| compound | space group | method | result |
|---|---|---|---|
| Mn3Ru | Cmcm | r2SCAN | electrons per atom (filled shells, Mn 3d) 5.6; band centre from the Fermi level (filled shells, Mn 3d) -3.13 eV; electrons per atom (filled shells, Ru 4d) 7.6; band centre from the Fermi level (filled shells, Ru 4d) -2.36 eV |
| FeCoGa2 | P4/mmm | r2SCAN | electrons per atom (filled shells, Ga 4p) 2.4; band centre from the Fermi level (filled shells, Ga 4p) -4.53 eV |
| LuNpO3 | Pnma | r²SCAN+U | electrons per atom (filled shells, Np 5f) 4.2; band centre from the valence band top (filled shells, Np 5f) -0.27 eV; electrons per atom (filled shells, O 2p) 4.9; band centre from the valence band top (filled shells, O 2p) -4.13 eV |
| Y5IrIn4 | P4/mmm | r2SCAN | electrons per atom (filled shells, Y 4d) 2.1; band centre from the Fermi level (filled shells, Y 4d) -2.20 eV; electrons per atom (filled shells, Ir 5d) 8.1; band centre from the Fermi level (filled shells, Ir 5d) -2.71 eV; electrons per atom (filled shells, In 5s) 1.2; band centre from the Fermi level (filled shells, In 5s) -5.82 eV |
| HoTi2Ga4 | I4/mmm | r2SCAN | electrons per atom (filled shells, Ho 5d) 2.2; band centre from the Fermi level (filled shells, Ho 5d) -2.33 eV; electrons per atom (filled shells, Ti 3d) 2.9; band centre from the Fermi level (filled shells, Ti 3d) -1.51 eV; electrons per atom (filled shells, Ga 4s) 1.1; band centre from the Fermi level (filled shells, Ga 4s) -6.80 eV |
| CaSc5Au6 | Immm | r2SCAN | electrons per atom (filled shells, Sc 3d) 1.9; band centre from the Fermi level (filled shells, Sc 3d) -2.39 eV; electrons per atom (filled shells, Au 5d) 9.6; band centre from the Fermi level (filled shells, Au 5d) -5.14 eV |
| PbCd2MnCl8 | P2/m | r²SCAN+U+rVV10 | electrons per atom (filled shells, Pb 6s) 2.0; band centre from the valence band top (filled shells, Pb 6s) -5.83 eV; electrons per atom (filled shells, Pb 6p) 1.3; electrons per atom (filled shells, Cd 4d) 10; band centre from the valence band top (filled shells, Cd 4d) -7.27 eV; electrons per atom (filled shells, Mn 3d) 5.2 |
| Zr3ZnC | Cmmm | r2SCAN | electrons per atom (filled shells, Zr 4d) 3.1; band centre from the Fermi level (filled shells, Zr 4d) -1.82 eV; electrons per atom (filled shells, Zn 3d) 9.9; band centre from the Fermi level (filled shells, Zn 3d) -6.99 eV; electrons per atom (filled shells, C 2p) 3.3; band centre from the Fermi level (filled shells, C 2p) -3.15 eV |
| Sr2Ni3RhGe4 | P-4m2 | r2SCAN | electrons per atom (filled shells, Ni 3d) 8.9; band centre from the Fermi level (filled shells, Ni 3d) -1.95 eV; electrons per atom (filled shells, Rh 4d) 8.4; band centre from the Fermi level (filled shells, Rh 4d) -2.89 eV; electrons per atom (filled shells, Ge 4s) 1.5; band centre from the Fermi level (filled shells, Ge 4s) -8.82 eV |
| NbAsO4 | Pna21 | r2SCAN | electrons per atom (filled shells, Nb 4d) 2.5; band centre from the valence band top (filled shells, Nb 4d) -3.67 eV; electrons per atom (filled shells, As 4s) 1.5; band centre from the valence band top (filled shells, As 4s) -7.01 eV; electrons per atom (filled shells, As 4p) 1.6; band centre from the valence band top (filled shells, As 4p) -4.03 eV |
| C16H36I8N4O4Pb3 | P-1 | r²SCAN+rVV10 | electrons per atom (filled shells, I 5p) 5.4; band centre from the valence band top (filled shells, I 5p) -1.18 eV |
| C4H3N3O4 | P2_1/c | r²SCAN+rVV10 | electrons per atom (filled shells, C 2p) 2.2; band centre from the valence band top (filled shells, C 2p) -5.94 eV; electrons per atom (filled shells, H 1s) 0.5; band centre from the valence band top (filled shells, H 1s) -7.23 eV; electrons per atom (filled shells, O 2p) 4.5; band centre from the valence band top (filled shells, O 2p) -2.94 eV |
| La2Mo3O12 | C2/c | r2SCAN | electrons per atom (filled shells, O 2p) 4.7; band centre from the valence band top (filled shells, O 2p) -1.85 eV |
| K2NaSbF6 | P2_1/c | r2SCAN | electrons per atom (filled shells, K 3p) 6.0; band centre from the valence band top (filled shells, K 3p) -12.24 eV; electrons per atom (filled shells, Sb 5s) 1.8; band centre from the valence band top (filled shells, Sb 5s) -5.64 eV; electrons per atom (filled shells, Sb 5p) 1.0; band centre from the valence band top (filled shells, Sb 5p) -5.25 eV |
| CrV3O10 | P-4m2 | r²SCAN+U+rVV10 | electrons per atom (filled shells, Cr 3d) 3.9; band centre from the Fermi level (filled shells, Cr 3d) -5.35 eV; electrons per atom (filled shells, V 3d) 2.9; band centre from the Fermi level (filled shells, V 3d) -5.08 eV; electrons per atom (filled shells, O 2p) 4.7; band centre from the Fermi level (filled shells, O 2p) -4.23 eV |
| Pd3Bi2As | Cmc21 | r2SCAN | electrons per atom (filled shells, As 4s) 1.7; band centre from the Fermi level (filled shells, As 4s) -11.59 eV; electrons per atom (filled shells, As 4p) 3.5; band centre from the Fermi level (filled shells, As 4p) -4.24 eV |
| RbKGa3 | I4/mmm | r2SCAN | electrons per atom (filled shells, Rb 4p) 6.0; band centre from the valence band top (filled shells, Rb 4p) -12.94 eV; electrons per atom (filled shells, K 3p) 6.0; band centre from the valence band top (filled shells, K 3p) -16.08 eV; electrons per atom (filled shells, Ga 4s) 1.2; band centre from the valence band top (filled shells, Ga 4s) -6.00 eV |
| CoPdSe4 | P2/m | r²SCAN+rVV10 | electrons per atom (filled shells, Co 3d) 7.7; band centre from the Fermi level (filled shells, Co 3d) -1.75 eV; electrons per atom (filled shells, Pd 4d) 8.7; band centre from the Fermi level (filled shells, Pd 4d) -3.77 eV; electrons per atom (filled shells, Se 4p) 4.3; band centre from the Fermi level (filled shells, Se 4p) -3.44 eV |
| La2Au5Zn3 | Ibam | r2SCAN | electrons per atom (filled shells, La 5d) 2.3; band centre from the Fermi level (filled shells, La 5d) -2.73 eV; electrons per atom (filled shells, La 4f) 0.2; band centre from the Fermi level (filled shells, La 4f) -2.16 eV; electrons per atom (filled shells, Au 5d) 9.7; band centre from the Fermi level (filled shells, Au 5d) -4.85 eV |
| C24H24N6O8S2Zn | P-1 | r²SCAN+rVV10 | electrons per atom (filled shells, N 2p) 3.5; band centre from the valence band top (filled shells, N 2p) -5.12 eV; electrons per atom (filled shells, H 1s) 0.6; band centre from the valence band top (filled shells, H 1s) -6.56 eV; electrons per atom (filled shells, Zn 3d) 10; band centre from the valence band top (filled shells, Zn 3d) -5.31 eV |
| Ag6TaVSe8 | P-4m2 | r²SCAN+rVV10 | electrons per atom (filled shells, Ag 4d) 9.7; band centre from the valence band top (filled shells, Ag 4d) -4.07 eV; electrons per atom (filled shells, Ta 5d) 3.9; band centre from the valence band top (filled shells, Ta 5d) -3.21 eV; electrons per atom (filled shells, V 3d) 3.8; band centre from the valence band top (filled shells, V 3d) -2.52 eV |
| RbKSnCl4 | I4mm | r²SCAN+rVV10 | electrons per atom (filled shells, Sn 5p) 1.4; electrons per atom (filled shells, Cl 3p) 5.6; band centre from the valence band top (filled shells, Cl 3p) -3.80 eV |
| Ca2Pd4Ga3Sn | P-4m2 | r2SCAN | electrons per atom (filled shells, Sn 5s) 1.4; band centre from the Fermi level (filled shells, Sn 5s) -7.73 eV; electrons per atom (filled shells, Sn 5p) 2.9; band centre from the Fermi level (filled shells, Sn 5p) -3.20 eV |
| YCu2Ga | P6_3/mmc | r2SCAN | electrons per atom (filled shells, Y 4d) 2.2; band centre from the Fermi level (filled shells, Y 4d) -2.38 eV; electrons per atom (filled shells, Cu 3d) 9.7; band centre from the Fermi level (filled shells, Cu 3d) -3.38 eV; electrons per atom (filled shells, Ga 4s) 1.2; band centre from the Fermi level (filled shells, Ga 4s) -6.92 eV |
| NbV2O7 | Pa-3 | r²SCAN+U | electrons per atom (filled shells, Nb 4d) 2.5; band centre from the Fermi level (filled shells, Nb 4d) -6.13 eV; electrons per atom (filled shells, V 3d) 2.9; band centre from the Fermi level (filled shells, V 3d) -5.65 eV; electrons per atom (filled shells, O 2p) 4.8; band centre from the Fermi level (filled shells, O 2p) -5.00 eV |
| Sc2WSi2 | P4/mbm | r2SCAN | electrons per atom (filled shells, Sc 3d) 1.9; band centre from the Fermi level (filled shells, Sc 3d) -1.89 eV; electrons per atom (filled shells, W 5d) 5.2; band centre from the Fermi level (filled shells, W 5d) -1.54 eV; electrons per atom (filled shells, Si 3p) 3.1; band centre from the Fermi level (filled shells, Si 3p) -2.91 eV |
| Sc8Zr4In | C2/m | r2SCAN | electrons per atom (filled shells, In 5p) 2.6; band centre from the Fermi level (filled shells, In 5p) -2.17 eV |
| Y3Au4Al4 | Immm | r2SCAN | electrons per atom (filled shells, Y 4d) 2.1; band centre from the Fermi level (filled shells, Y 4d) -2.50 eV; electrons per atom (filled shells, Au 5d) 9.5; band centre from the Fermi level (filled shells, Au 5d) -5.54 eV; electrons per atom (filled shells, Al 3p) 2.4; band centre from the Fermi level (filled shells, Al 3p) -3.32 eV |
| Hf6MoSb2 | P-62m | r2SCAN | electrons per atom (filled shells, Hf 5d) 3.1; band centre from the Fermi level (filled shells, Hf 5d) -2.02 eV; electrons per atom (filled shells, Mo 4d) 5.5; band centre from the Fermi level (filled shells, Mo 4d) -2.21 eV; electrons per atom (filled shells, Sb 5s) 1.4; band centre from the Fermi level (filled shells, Sb 5s) -10.57 eV |
| Sc5In | Amm2 | r2SCAN | electrons per atom (filled shells, Sc 3d) 1.8; band centre from the Fermi level (filled shells, Sc 3d) -0.84 eV; electrons per atom (filled shells, In 5s) 1.3; band centre from the Fermi level (filled shells, In 5s) -5.61 eV; electrons per atom (filled shells, In 5p) 2.7; band centre from the Fermi level (filled shells, In 5p) -1.99 eV |
| Heusler DyPd2Sn | - | r2SCAN | electrons per atom (filled shells, Sn 5p) 2.9; band centre from the Fermi level (filled shells, Sn 5p) -3.08 eV |
| La4FeBi2 | I4/mmm | r²SCAN+rVV10 | electrons per atom (filled shells, La 5d) 2.2; band centre from the Fermi level (filled shells, La 5d) -2.03 eV; electrons per atom (filled shells, La 4f) 0.2; band centre from the Fermi level (filled shells, La 4f) -1.38 eV; electrons per atom (filled shells, Fe 3d) 7.0; band centre from the Fermi level (filled shells, Fe 3d) -1.75 eV |